## monoclinic lanthanum orthotantalate
r2SCAN results
mean Bader basin volume V_Bader of La: 18.2 Å^3
mean Bader basin volume V_Bader of Ta: 9.1 Å^3
mean Bader basin volume V_Bader of O: 13.7 Å^3

## tetragonal SnZn2Rh5B2 (space group P4/mbm, tetragonal)
r2SCAN results
volume-normalized absorption cross section of a small nanosphere in water (400–700 nm): 16 μm²/μm³
volume-normalized absorption cross section of a small nanosphere in water (700–1350 nm): 5.6 μm²/μm³

## tetragonal Co2CrTi (space group P4/mmm, tetragonal)
r2SCAN results
d(log moment)/d(log volume): 1.03
hydrostatic bulk modulus: 182 GPa

## orthorhombic PbHfO4 (space group Pmmm, orthorhombic), cell parameters taken from HfSnO4
DSH results
calculated energy band gap: 3.5 eV

## hexagonal tricopper phosphide (space group P63cm, hexagonal)
r²SCAN with spin–orbit coupling results
remark: The undoped crystal's own electrons and holes change the coefficient by 10 μV/K or more up to 10²¹ per cm³ at 300 K, up to 10²¹ at 600 K and up to 10²¹ at 900 K, and the second set's often at heavier doping and lower temperature too. Those values hang on the overlap, and on giving electrons and holes the same relaxation time. r2SCAN can close a real gap
relaxation-time-normalized electrical conductivity of the undoped crystal at room temperature: 84 ×10¹⁸ per Ω m s
relaxation-time-normalized electrical conductivity of the undoped crystal at 600 K: 88 ×10¹⁸ per Ω m s
relaxation-time-normalized electrical conductivity of the undoped crystal at 900 K: 98 ×10¹⁸ per Ω m s

## triclinic CsSb2S4 (space group P-1, triclinic)
HSE06 with spin–orbit coupling results
relaxation-time-normalized electrical conductivity of the undoped crystal at 900 K: 5.1e-05 ×10¹⁸ per Ω m s

## Nb2P3 (space group P-6m2)
rev-vdW-DF2 results
calculated energy band gap: 0.0 eV

## monoclinic ZrCr2ZnSe6 (space group Cm, monoclinic)
r²SCAN+rVV10 results
V/N: 23 Å3/atom

## AlBN2 (space group Pm), +1.2% biaxial strain in the (100) plane
rev-vdW-DF2 results
softest optical mode frequency at q = 0 (negative if unstable): 271.8 1/cm
average κL at room temperature: 61.51 W m-1 K-1
average κL at room temperature (isotopically pure): 62.19 W m-1 K-1

## trigonal SnMnSrBr6 (space group P-31c, trigonal)
r²SCAN+U+rVV10 results
VB1–VB2 splitting in the spin channel of the VBM: 0.38 eV

## rhombohedral ordered PdGa0.25Al0.75 (space group R3, rhombohedral)
r2SCAN results
elastic stiffness C11: 252 GPa
elastic stiffness C12: 117 GPa
elastic stiffness C13: 118 GPa
elastic stiffness C33: 258 GPa
elastic stiffness C44: 70.0 GPa
elastic stiffness C14: 5.4 GPa

## triclinic C14H18CoN12O8 (space group P-1, triclinic)
HSE06 results
calculated minimum vertical gap between the valence and conduction bands: 3.24 eV

## Ce2AlVO6 (space group P21/c)
r²SCAN+U results
effective valence band density of states (300 K): 4.4e+20 cm⁻³
VB1–VB2 splitting in the spin channel of the VBM: 0.00 eV
absolute energy difference between the majority- and minority-spin VBMs: 2.66 eV

## monoclinic Nb5TaC6 (space group C2/m, monoclinic)
r2SCAN results
ħω_p (intraband, unscreened): 6.95 eV
minimum unscreened plasma energy over polarizations: 6.76 eV
lowest plasmon excitation energy: 18.12 eV
Q_LSP (−ε′/ε″) at 633 nm: 0.34
percentage of solar radiation absorbed by an opaque slab: 36 %
luminous transmittance of a 10 nm thick film: 43 %

## cubic zinc chromite (space group Fd-3m, cubic)
LDA results
remark: the highest of several
LO phonon frequency at Γ: 674 1/cm

## orthorhombic MoMg3N3 (space group Cmcm, orthorhombic)
PBEsol results
density of states within about 0.4 eV of the Fermi energy: 0.130 states/eV per atom

## Pb4FeSb6S14 (space group P21/c)
PBE results
calculated energy band gap: 0.3 eV

## orthorhombic silver aluminium oxide
r²SCAN+rVV10 results
B0: 125 GPa

## amorphous Se-Ge-In (23 at.% Ge and 12 at.% In, balance Se)
r²SCAN+rVV10 results
remark: a learned potential made the glass
density: 4.546 g cm⁻³
Young's modulus: 19.777 GPa
average CN: 2.867
average nearest-neighbor bond length: 2.474 angstrom
formation energy relative to the pure elements: -0.305 eV per atom

## TiGe2 (space group P6222), neutral Ge vacancy, Ge-rich
r2SCAN results
defect formation enthalpy ΔHf: 1.7 eV

## monoclinic ordered Hg0.5Zn0.5S (space group Cm, monoclinic), Li at the Hg position, position 2a, x/a = 0, y/b = 0, z/c = 0
r²SCAN with HSE06 band edges results
(+/-) transition level above the valence band: 0.17 eV
(+/-) transition level below the conduction band: 1.35 eV

## monoclinic C10H4Br2O3 (space group P21/c, monoclinic)
r²SCAN+rVV10 results
V/N: 12 Å3/atom

## monoclinic SnPr3Te2 (space group C2/c, monoclinic)
r²SCAN+rVV10 results
density: 6.69 g cm⁻³
energy above the convex hull of competing phases: -24 meV per atom
density of states at the Fermi energy: 0.34 per eV per atom

## triclinic PdHg2TlBr8 (space group P-1, triclinic)
r²SCAN+rVV10 results
V/N: 32 Å3/atom